[r²SCAN] La1 Mo1 O6 Sr1 Ti1 (No. 7): unit cell volume = 250.4 Å³, number of atoms in the cell = 20
[PBEsol] Co2 Rh1 (No. 62): unit cell volume = 139.7 Å³, number of formula units Z = 4
[r²SCAN] Ag6Al (C2/m): unit cell volume (Z = 2) = 237.0 Å³
[r²SCAN+rVV10] Bi1 Ce3 K4 Se8 (No. 166): unit cell volume (hexagonal axes) = 1480 Å³, number of formula units Z = 3
[LDA] antifluorite lithium selenide (No. 225): unit cell volume = 203.9 Å³, number of atoms in the cell = 12
[PBEsol] A15 Nb3Sb: unit cell volume = 143.6 Å³, number of formula units Z = 2
[HSE06] Cl4 Li2 Mg1 (No. 65): unit cell volume (Z = 2) = 275.3 Å³
[LDA] Ge1 Si2 Ti6 (No. 189): unit cell volume (9 atoms) = 135.8 Å³